DFT-r2SCAN run on RhNi2Cu2Al5 (P4mm) finished: volume of the unit cell (10 atoms) = 125.1 Å³